Computed values

* Sr6ZrO8 (Fm-3m, #225), Al substitutional on Zr, at the defect's most favorable μ limit: r²SCAN with HSE06 band edges (remark: further charges may be stable) ΔHf (EF = E_VBM + Eg/2) 1.49 eV
* orthorhombic perovskite LaYO3, Zr substitutional on La, at the defect's most favorable μ limit: r²SCAN with HSE06 band edges ΔHf (EF = E_VBM + Eg/2) 0.21 eV
* ZnRhF5 (C2/c, #15), Zn antisite on the Rh site, at the defect's most favorable μ limit: r²SCAN with HSE06 band edges (remark: further charges may be stable) ΔHf (EF = E_VBM + Eg/2) -0.56 eV
* GaAl4P5 (Imm2, #44), P vacancy, Wyckoff position 2b at (0, 0.5, 0.75), most favourable chemical potential limit for the defect: r²SCAN with HSE06 band edges (remark: further charges may be stable) ΔHf (EF = E_VBM + Eg/2) 2.72 eV
* Ca9CdO10 (C2/m, #12), O interstitial, at the defect's most favorable μ limit: r²SCAN with HSE06 band edges ΔHf (EF = E_VBM + Eg/2) 2.42 eV
* orthorhombic ZnTa2O6, interstitial H, at the defect's most favorable μ limit: r²SCAN with HSE06 band edges (remark: further charges may be stable) ΔHf (EF = E_VBM + Eg/2) -0.31 eV
* Cu2CdSiTe2Se2 (Fmm2), Mg on Cu's site, in the growth that favours it most: r²SCAN+rVV10 with HSE06 band edges ΔHf (EF = E_VBM + Eg/2) 1.05 eV
* Ag2InGaO4 (P-3m1, #164), In antisite on the Ga site, in equilibrium with the host's decomposition products: r²SCAN with HSE06 band edges (remark: Its formation energy is below zero at every Fermi level, so either the crystal takes up this defect in bulk, or a competing phase that would limit it isn't listed) ΔHf (EF = E_VBM + Eg/2) -0.35 eV
* CdZnSe2 (P3m1), interstitial Se, in the growth that favours it most: r²SCAN+rVV10 with HSE06 band edges ΔHf (EF = E_VBM + Eg/2) 1.31 eV
* MoO3 (P63/m, #176), N substitutional on O, 6h site at (0.5, 0.42, 0.25), in equilibrium with the host's decomposition products: r²SCAN with HSE06 band edges ΔHf (EF = E_VBM + Eg/2) 5.31 eV
* KDyS2 (R-3m, #166), Cl substitutional on S, at the defect's most favorable μ limit: r²SCAN+rVV10 with HSE06 band edges ΔHf (EF = E_VBM + Eg/2) -0.38 eV
* fresnoite (Ba2TiSi2O8), Al substitutional on Ti, at the defect's most favorable μ limit: r²SCAN with HSE06 band edges (remark: further charges may be stable) ΔHf (EF = E_VBM + Eg/2) 1.06 eV
* SrAl2S4 (Fddd), Cl on S's site, site 32h at 0.0 0.25 0.67, in the growth that favours it most: r²SCAN with HSE06 band edges ΔHf (EF = E_VBM + Eg/2) 0.61 eV
* AgCuIn2S4 (I-42m, #121), Mg substitutional on In, at the defect's most favorable μ limit: r²SCAN with HSE06 band edges ΔHf (EF = E_VBM + Eg/2) 0.46 eV
* CuGa2AsSe2 (I-4m2, #119), N substitutional on Se, at the defect's most favorable μ limit: r²SCAN with HSE06 band edges ΔHf (EF = E_VBM + Eg/2) 2.35 eV
* CaMgSe2 (R-3m, #166), Br substitutional on Se, at the defect's most favorable μ limit: r²SCAN with HSE06 band edges ΔHf (EF = E_VBM + Eg/2) -0.20 eV
* Ca3In2As4 (Pnnm), In vacancy, in the growth that favours it most: r²SCAN+rVV10 with HSE06 band edges (remark: further charges may be stable) ΔHf (EF = E_VBM + Eg/2) 1.60 eV
* 8H-ZnS (P63mc, #186), Li substitutional on Zn, growth environment in which the defect forms most readily, lattice site 2b (1/3, 2/3, 0.12): r²SCAN with HSE06 band edges (remark: further charges may be stable) ΔHf (EF = E_VBM + Eg/2) -0.16 eV
* Hf2ZrPt4Sb4 (I-42m), Ge on Sb's site, site 4e at 0 0 0.27, in the growth that favours it most: r²SCAN with HSE06 band edges ΔHf (EF = E_VBM + Eg/2) 0.42 eV
* diamond-cubic Ge, substitutional Zn dopant, at the defect's most favorable μ limit: r²SCAN with HSE06 band edges (remark: further charges may be stable) ΔHf (EF = E_VBM + Eg/2) 0.67 eV
* Ca3AsN (Pnma), interstitial N, in the growth that favours it most: r²SCAN with HSE06 band edges (remark: further charges may be stable) ΔHf (EF = E_VBM + Eg/2) 1.56 eV
* Ba2TiSnO6 (Fm-3m, #225), N substitutional on O, at the defect's most favorable μ limit: r²SCAN with HSE06 band edges ΔHf (EF = E_VBM + Eg/2) 2.52 eV
* AgCuGa2Te2Se2 (C2, #5), Sr substitutional on Ag, at the defect's most favorable μ limit: r²SCAN+rVV10 with HSE06 band edges ΔHf (EF = E_VBM + Eg/2) 1.80 eV
* Al5C3N (P63mc, #186), Si substitutional on Al, growth environment in which the defect forms most readily, lattice site 2b (1/3, 2/3, 0.08): r²SCAN with HSE06 band edges (remark: further charges may be stable) ΔHf (EF = E_VBM + Eg/2) -0.51 eV
* BaTb2S4 (Pnma, #62), K substitutional on Ba, at the defect's most favorable μ limit: r²SCAN+rVV10 with HSE06 band edges (remark: further charges may be stable) ΔHf (EF = E_VBM + Eg/2) 0.08 eV
* sillimanite (Al2SiO5), Co substitutional on Al, Wyckoff position 4a at (0, 0, 0), chemical potentials most favourable to the defect: r²SCAN with HSE06 band edges ΔHf (EF = E_VBM + Eg/2) 0.68 eV
* BaTeS3 (Pnma), P on S's site, site 8d at 0.12 0.51 0.84, in the growth that favours it most: r²SCAN+rVV10 with HSE06 band edges ΔHf (EF = E_VBM + Eg/2) 3.47 eV
* HgCdO2 (R-3m, #166), In substitutional on Cd, in equilibrium with the host's decomposition products: r²SCAN with HSE06 band edges ΔHf (EF = E_VBM + Eg/2) -0.54 eV
* RbLiHfS3 (Cmcm, #63), N substitutional on S, 8f position, fractional coordinates 0, 0.38, 0.54, synthesis conditions most favouring the defect: r²SCAN with HSE06 band edges ΔHf (EF = E_VBM + Eg/2) 1.52 eV
* Sr2Sn (Pnma, #62), La substitutional on Sr, 4c site (0.15, 0.25, 0.57), most favorable growth conditions for this defect: r²SCAN with HSE06 band edges ΔHf (EF = E_VBM + Eg/2) -0.08 eV
* KAgHfTe2Se (P21/m, #11), Tb substitutional on Ag, at the defect's most favorable μ limit: r²SCAN+rVV10 with HSE06 band edges (remark: further charges may be stable) ΔHf (EF = E_VBM + Eg/2) 2.36 eV
* MgAs4 (P41212), Si on As's site, site 8b at 0.07 0.68 0.8, in the growth that favours it most: r²SCAN with HSE06 band edges ΔHf (EF = E_VBM + Eg/2) 0.77 eV